Simulation summary

ScAu2Zn2 (space group P21/m) was studied in r2SCAN meta-GGA, where its interband contribution to ε2 at 0.5 eV equals 59, its interband contribution to ε2 at 0.75 eV equals 50, its interband contribution to ε2 at 1 eV equals 41, its interband contribution to ε2 at 1.25 eV equals 40, its interband contribution to ε2 at 1.5 eV equals 32 and its interband contribution to ε2 at 2 eV equals 21. Within r2SCAN+rVV10, the NbC(100)–monolayer BiOI interface is found to have an unrelaxed interfacial cleavage energy of 0.459 J/m², an interfacial spacing of 3.33 Å, a contact work function of 3.67 eV and a change in vacuum level upon adsorption of the 2D material of 0.519 eV. C2H24Co2N22O8 (space group P-1) was studied in r2SCAN+SOC, where its magnitude of the valence-band spin splitting equals 0.00 meV, its valence-band spin-splitting strength αv equals 0.00 eV Å, its conduction-band spin splitting equals 0.00 meV and its conduction-band spin-splitting coefficient α equals 0.00 eV Å. WO2Cl2 (space group Pmc21) was studied in r2SCAN+rVV10 (remark: elastically unstable), where its 11 component of the elastic stiffness tensor in Voigt notation equals 22.9 GPa, its 12 component of the elastic stiffness tensor in Voigt notation equals 2.5 GPa, its 13 component of the elastic stiffness tensor in Voigt notation equals 3.6 GPa, its 22 component of the elastic stiffness tensor in Voigt notation equals 98.6 GPa, its 23 component of the elastic stiffness tensor in Voigt notation equals 54.6 GPa and its 33 component of the elastic stiffness tensor in Voigt notation equals 94.4 GPa. AgAu2GeTe4 (space group I-42m, tetragonal) was studied in r2SCAN+rVV10, where its 4d-projected electron count per Ag site in the occupied bands equals 9.8, its centroid of the occupied Ag 4d PDOS (EF = 0) equals -4.30 eV, its 5d-projected electron count per Au site in the occupied bands equals 9.7, its centroid of the occupied Au 5d PDOS (EF = 0) equals -4.16 eV, its 4s-projected electron count per Ge site in the occupied bands equals 1.5 and its centroid of the occupied Ge 4s PDOS (EF = 0) equals -9.37 eV. K3La(PO4)2 (space group P21/m, monoclinic) was studied in DD-RSH-CAM, where its calculated DD-RSH-CAM band gap equals 9.25 eV. Within r2SCAN+rVV10, the Rh(100)–monolayer SnS2 interface (remark: the sheet didn't stay whole) is found to have an unrelaxed interfacial cleavage energy of 7.26 J/m², an interfacial spacing of 1.44 Å, a contact work function of 5.22 eV and a change in vacuum level upon adsorption of the 2D material of 0.465 eV. Within r2SCAN+rVV10, Tl2YUSe4 (space group P2/m) is found to have a me*[010] of 0.37 m0 and a conduction-band effective mass along a of 0.54 m0. Within RPBE, hexagonal niobium diboride is found to have a V/N of 9.4 Å3/atom. BGGSe (space group P1, triclinic) (at 300 K) was studied in r2SCAN+rVV10, where its a-axis κph within one 100 nm crystallite equals 0.66 W/(m·K), its intragrain lattice thermal conductivity along b for a grain size of 100 nm equals 0.68 W/(m·K) and its c-axis κph within one 100 nm crystallite equals 0.63 W/(m·K). Ca2HfTiO6 (space group P21/c, monoclinic) was studied in r2SCAN meta-GGA, where its 44 component of the elastic stiffness tensor in Voigt notation equals 112 GPa, its 55 component of the elastic stiffness tensor in Voigt notation equals 97.8 GPa, its 66 component of the elastic stiffness tensor in Voigt notation equals 109 GPa, its 15 component of the elastic stiffness tensor in Voigt notation equals 2.1 GPa, its 25 component of the elastic stiffness tensor in Voigt notation equals 5.9 GPa and its 35 component of the elastic stiffness tensor in Voigt notation equals -7.1 GPa. WMo (space group Fd-3m, cubic) was studied in r2SCAN meta-GGA, where its mean force-constant self-term for W equals 279 N/m and its mean force-constant self-term for Mo equals 254 N/m. Nb5Cr (space group Cmmm) was studied in r2SCAN meta-GGA, where its heat of formation equals 0.09 eV atom⁻¹. B on Si's site next to Sn on Si's site in alpha-quartz SiO2 (space group P3221) was studied in HSE06 hybrid DFT, where its magnetic moment (q = 0) equals 1 μB. Ca4Th3UN8 (space group R-3m, rhombohedral) was studied in r2SCAN meta-GGA, where its U spin moment magnitude (with SOC) equals 1.11 μB and its total ms (with SOC) equals 1.49 μB per formula unit. Within DFT (PBEsol), Co5Ni3Ru2 (space group Amm2, orthorhombic) is found to have a heat of formation of 0.09 eV atom⁻¹. CrB-type yttrium monosilicide (space group Cmcm, orthorhombic) (at 600 K) was studied in r2SCAN meta-GGA, where its median heat-carrier MFP equals 45 nm, its median velocity of the phonons responsible for heat conduction equals 3.5 km s⁻¹ and its median τ of heat-carrying phonons equals 12 ps. the BiScO4(11-1) surface (space group P2/c, monoclinic) was studied in r2SCAN meta-GGA, where its surface energy per unit area equals 1.18 J/m². Within r2SCAN shifted to the HSE06 gap, FrBiO3 (space group R-3, rhombohedral) is found to have a calculated absorption onset relative to the band gap of 0.32 eV, an E_onset (direct absorption, α = 10/μm) of 3.03 eV, an absorption coefficient at 589 nm from direct transitions of 0.00 per μm and an ideal solar cell efficiency η (thickness L = 0.5 μm, direct absorption) of 9.3 %. Within r2SCAN+SOC, holes in 3R-silver gallate (remark: The undoped crystal's own electrons and holes change the coefficient by 10 μV/K or more up to 10¹⁸ per cm³ at 900 K, and the second set's often at heavier doping and lower temperature too. Those values hang on the gap, and on giving electrons and holes the same relaxation time. r2SCAN usually makes a gap too narrow. HSE06 gives these bands a gap of 2.01 eV) is found to have a S at carrier concentration 1e+18 cm⁻³ and T = 900 K of 641 μV/K, a S at carrier concentration 1e+19 cm⁻³ and T = 900 K of 622 μV/K, a S at carrier concentration 1e+20 cm⁻³ and T = 900 K of 426 μV/K and a S at carrier concentration 1e+21 cm⁻³ and T = 900 K of 230 μV/K. Within r2SCAN meta-GGA, LaNiIrGa2 (space group P4/nmm, tetragonal) is found to have a zz component of the La electric-field-gradient tensor in its principal axis system of -3.43 ×10²¹ V/m², a La quadrupolar asymmetry parameter ηQ of 0.00, a magnitude of the La quadrupole coupling constant of 17.1 MHz, a highest pure quadrupole resonance frequency of lanthanum of 3.66 MHz, a zz component of the Ni electric-field-gradient tensor in its principal axis system of -2.14 ×10²¹ V/m² and a Ni quadrupolar asymmetry parameter ηQ of 0.00. Within r2SCAN+U, Ni2O(PO4) (space group Pnma, orthorhombic) is found to have a 3d-projected electron count per Ni site in the occupied bands of 8.1, a centroid of the occupied Ni 3d PDOS (EF = 0) of -3.29 eV, a 3p-projected electron count per P site in the occupied bands of 1.0, a centroid of the occupied P 3p PDOS (EF = 0) of -5.97 eV, a 2p-projected electron count per O site in the occupied bands of 5.1 and a centroid of the occupied O 2p PDOS (EF = 0) of -3.76 eV. Ca2MnGaS5 (space group Cmc21) (at 300 K) was studied in r2SCAN meta-GGA, where its frequency at 50% cumulative lattice thermal conductivity equals 65 cm⁻¹ and its frequency at 90% cumulative lattice thermal conductivity equals 163 cm⁻¹. Within r2SCAN meta-GGA, Na2CePrS4 (space group P2/m, monoclinic) is found to have an electron DOS effective mass of 1.0 m0, a 300 K effective density of conduction-band states NC of 2.6e+19 cm⁻³, an E(next same-spin CB) − E(lowest CB) of 0.00 eV, an energy offset to the CBM of the other spin channel of 0.08 eV, a DOS effective mass m*_DOS (holes) of 15 m0 and a valence-band effective DOS at 300 K of 1.4e+21 cm⁻³. Sc3In2N5 (space group Immm, orthorhombic) (-1.5% biaxial strain in the (100) plane) was studied in r2SCAN meta-GGA (remark: without LO-TO splitting), where its highest optical phonon frequency at Γ equals 623 cm⁻¹. Mg3ZrPt4 (space group Pmma) was studied in r2SCAN meta-GGA, where its plasma frequency equals 4.37 eV, its vF,rms equals 6.69 ×10⁵ m/s, its resistivity–mean free path product (ρλ) equals 18.5 ×10⁻¹⁶ Ω m², its minimum plasma frequency equals 3.64 eV, its maximum plasma frequency equals 4.76 eV and its resistivity × MFP along the best axis equals 16.0 ×10⁻¹⁶ Ω m². Within r2SCAN meta-GGA, Sc3P2S (space group Immm) is found to have a crystallographic density Dx of 3.43 g/cm^3, an energy above the lowest-energy combination of other phases of -8 meV atom⁻¹ and a DOS(EF) of 0.27 per eV per atom. Y4PdSe2S (space group P2/m, monoclinic) was studied in r2SCAN meta-GGA, where its 4d-projected electron count per Y site in the occupied bands equals 2.1, its centroid of the occupied Y 4d PDOS (EF = 0) equals -3.09 eV, its 4d-projected electron count per Pd site in the occupied bands equals 9.2, its centroid of the occupied Pd 4d PDOS (EF = 0) equals -3.65 eV, its 4p-projected electron count per Se site in the occupied bands equals 4.6 and its centroid of the occupied Se 4p PDOS (EF = 0) equals -4.76 eV. Ni3Cr2O8 (space group C2221, orthorhombic) was studied in PBEsol+U, where its maximum longitudinal piezoelectric coefficient e33* equals 0.08 C/m², its piezoelectric coefficient d33 maximized over crystal orientation equals 0.8 pC/N, its maximum piezoelectric strain constant in shear equals 8.1 pC/N, its abs(dh) equals 0.0 pC/N, its effective g33 along the optimum direction equals 6.3 mV m/N and its highest thickness coupling coefficient k_t² equals 0.0 %. Within r2SCAN meta-GGA, Zr4RuN2 (space group Cmcm, orthorhombic) is found to have a nearest-neighbour Zr–N distance of 2.26 Å and a nearest-neighbour Zr–Ru distance of 2.61 Å. Within r2SCAN meta-GGA, ZrPd2In2 (space group Pmmn, orthorhombic) is found to have an orbital-resolved DOS at EF for Zr 4d (eV⁻¹ per Zr atom) of 0.83, an orbital-resolved DOS at EF for Pd 4d (eV⁻¹ per Pd atom) of 0.19, an orbital-resolved DOS at EF for In 5s (eV⁻¹ per In atom) of 0.031 and an orbital-resolved DOS at EF for In 5p (eV⁻¹ per In atom) of 0.31. CaLa5Zn6 (space group Cmmm, orthorhombic) was studied in r2SCAN meta-GGA, where its zz component of the Ca electric-field-gradient tensor in its principal axis system equals -0.37 ×10²¹ V/m², its Ca quadrupolar asymmetry parameter ηQ equals 0.52, its magnitude of the Ca quadrupole coupling constant equals 0.367 MHz and its highest pure quadrupole resonance frequency of calcium equals 0.076 MHz.